Computed values

formula; space group; case; theory; remark; result
NaOH·4H2O; P2_12_12_1, no. 19; -; r2SCAN with spin–orbit coupling; -; "hole-band spin splitting 1 meV; conduction-band spin splitting 0.00 meV"
Mg2 S1 Se1; R-3m, no. 166; at 10 GPa; DFT (r2SCAN); -; "lowest ω_opt(Γ) (< 0 if imaginary) 176.4 1/cm; mean phonon thermal conductivity κph at a temperature of 300 K 13.90 W/m·K; lattice thermal conductivity perpendicular to the c axis at room temperature 13.63 W/m·K; phonon thermal conductivity along the c-axis at room temperature 14.44 W/m·K; directionally averaged lattice thermal conductivity at room temperature without isotope scattering 14.81 W/m·K"
CaCd2As2; P-3m1; -; HSE06 with spin–orbit coupling; -; "intrinsic Seebeck coefficient at 600 K -492 μV K⁻¹; intrinsic Seebeck coefficient at 900 K -320 μV K⁻¹"
c-BN (110) covered by MoSe2 (0001); -; -; r2SCAN+rVV10; -; "work of separation per unit area 0.34 J m⁻²; minimum distance across the interface d_min 3.27 Å; interface dipole 0.01 eV"
Cu1 Sn1 Ti1; P6_3mc, no. 186; -; DFT (r2SCAN); -; "NN Cu–Sn separation 2.54 Å; NN Ti–Cu separation 2.80 Å"
Si1 W1; P4/nmm, no. 129; -; DFT (r2SCAN); -; room-temperature resistivity 15.0 μΩ·cm
P42/ncm AuBr(001) on F-43m CdS(100); -; -; r2SCAN+rVV10; -; "work of separation per unit area 0.33 J m⁻²; minimum distance across the interface d_min 3.16 Å; interface dipole -0.64 eV"
Br1 Ce1 I1; P6_3/mmc, no. 194; -; r2SCAN+rVV10; -; "average partial charge on cerium by Bader partitioning 1.43 e; average partial charge on iodine by Bader partitioning -0.71 e; average partial charge on bromine by Bader partitioning -0.72 e"
Fe2 In3; P-3m1, no. 164; +2% biaxial strain in the (0001) plane; DFT (PBEsol); -; strain perpendicular to the (0001) plane -0.682 %
Hg1 Li1 O8 Pu2; Cmmm, no. 65; -; r2SCAN shifted to the HSE06 gap; -; "theoretical absorption edge offset above Eg 0.03 eV; photon energy at which the direct absorption coefficient reaches 10 μm⁻¹ 0.74 eV; optical absorption coefficient for vertical transitions at a wavelength of 589 nm 11 per μm; η_max of an ideal 0.5 μm thick solar cell (direct transitions only) 22.2 %"
Mo1 Ta3 W1; C2/m, no. 12; -; DFT (r2SCAN); metallic, and in good metals electrons carry most of the heat; "Pugh's ductility index (B/G) 3.00; longitudinal wave speed cL 4.60 km s⁻¹; shear sound velocity 2.21 km s⁻¹; average acoustic velocity 2.49 km s⁻¹; θD 288 K; κL,min 0.76 W/m·K"
Ta3AlC2 MAX phase; -; positive charge carriers (holes); r2SCAN with spin–orbit coupling; The undoped crystal's own electrons and holes change the coefficient by 10 μV/K or more up to 10²⁰ per cm³ at 300 K, up to 10²¹ at 600 K and up to 10²¹ at 900 K, and the second set's often at heavier doping and lower temperature too. Those values, of which some even have their sign reversed, hang on the overlap, and on giving electrons and holes the same relaxation time. r2SCAN can close a real gap. HSE06 gives these bands no gap; "Seebeck coefficient (1e+18 cm⁻³ doping, 600 K) -14 μV K⁻¹; Seebeck coefficient (1e+19 cm⁻³ doping, 600 K) -13 μV K⁻¹; Seebeck coefficient (1e+21 cm⁻³ doping, 600 K) 69 μV K⁻¹"
Ca2 Hf1 Ir4 Sc3; C222, no. 21; -; MACE-MPA-0 (machine-learned potential); without LO-TO splitting; highest phonon wavenumber at q = 0 (without LO–TO splitting) 220 1/cm
Al1 Mo1 Pt2; P4/mmm, no. 123; -; EAM (force field); -; bulk modulus B0 185 GPa
Mn1 Pd6 Zn3; P2_1/m, no. 11; -; DFT (r2SCAN); -; electronic DOS at the Fermi energy 0.26 per eV per atom
Fe1 Ir1 Se4; P2_1/c, no. 14; -; DFT (r2SCAN); -; total DOS at the Fermi energy calculated with SOC 0.17 per eV per atom